| formula | space group | functional | result |
|---|---|---|---|
| fluorite-type Al2Cu | - | PBE | volume of the conventional unit cell 192.9 Å³; number of atoms in the cell 12; volume per atom 16.07 Å³ |
| Sr2SnS3F2 | Pnma | PBE0 | volume of the conventional unit cell 676.5 Å³; number of formula units Z 4; volume per atom 21.14 Å³ |
| cesium hexafluorozirconate | P-3m1 | PET-OMat-S (machine-learned potential) | volume of the conventional unit cell (9 atoms) 188.9 Å³ |
| EuNi4Cd4 intermetallic | P6_3/mmc | PBE+U | volume of the conventional unit cell (Z = 2) 342.9 Å³ |